{"formula": "Ag5Pd5EuK", "sg": "Cmm2", "xc": "PBEsol", "remark": "another spin order may be lower", "net moment [μB/formula unit]": 6.69}
{"formula": "Al11GaMg17", "sg": "Cm", "xc": "MS2", "net moment [μB/formula unit]": 0.00}